{"formula": "Zr2CN", "sg": "P4/mmm", "xc": "DFT (PBEsol)", "unit cell volume [Å³]": 49.10, "number of atoms in the cell": 4}
{"formula": "monoclinic Cu₂Si₇O₁₅", "sg": "P2₁", "xc": "HSEsol", "cell volume [Å³]": 609.6, "number of atoms in the cell": 48}
{"formula": "trigonal potassium titanium fluoride (K₂TiF₆)", "sg": "P3̄m1", "xc": "r2SCAN+rVV10", "unit cell volume [Å³]": 125.5, "number of formula units Z": 1}
{"formula": "tetragonal intermetallic VSn", "sg": "I4/mmm", "xc": "DFT-LDA", "cell volume (Z = 4) [Å³]": 145.1, "volume per atom [Å³]": 18.13}
{"formula": "tetragonal intermetallic Co₂CuAl", "sg": "I4/mmm", "xc": "DFT (r2SCAN)", "cell volume [Å³]": 94.12, "number of formula units Z": 2}
{"formula": "CuMn2AlSe4", "sg": "P-4m2", "xc": "DFT (PBE)", "unit cell volume (8 atoms) [Å³]": 207.1}
{"formula": "C13H20O6S", "sg": "P-1", "xc": "r2SCAN+rVV10", "unit cell volume [Å³]": 629.6, "number of formula units Z": 2}
{"formula": "monoclinic Sr₄O₃F₂", "sg": "C2/m", "xc": "PET-OMat-S (machine-learned potential)", "unit cell volume [Å³]": 350.8, "number of atoms in the cell": 18}